DFT results

According to optB86b-vdW, Mg2BC2 (space group #139) has a cell volume of 115.1 Å³, a number of atoms in the cell of 10 and a volume per atom of 11.51 Å³.

At the HSEsol level, CuBiW2O8 (space group #1) shows a unit cell volume (Z = 1) of 157.0 Å³.

According to r2SCAN meta-GGA, Ni3PbBiSe2 (space group #166) has a unit cell volume (hexagonal axes, Z = 3) of 395.2 Å³.

According to LDA+U, CaMnS2O8 (space group C2/m) has a unit cell volume of 291.2 Å³ and a number of formula units Z of 2.

At the r2SCAN+rVV10 level, K2PdP2 (space group #63) shows a cell volume of 529.0 Å³, a number of formula units Z of 4 and a volume per atom of 26.45 Å³.

According to GGA-PBEsol, Pd4Ge (space group #2) has a unit cell volume (10 atoms) of 145.7 Å³.

At the HSE12s level, SrNiSn2Si (space group I4mm) shows a volume of the conventional unit cell (Z = 2) of 216.7 Å³ and a volume per atom of 21.67 Å³.

At the PET-OMAD-S (machine-learned potential) level, Ba4Mg4Ag4Al3Ga (space group #160) shows a volume of the unit cell (hexagonal axes) of 1361 Å³, a number of formula units Z of 3 and a volume per atom of 28.34 Å³.